DFT results

## OsOF4 (space group P21/c)
r²SCAN+rVV10 results
cohesive energy with spin-orbit coupling: 4.18 eV/atom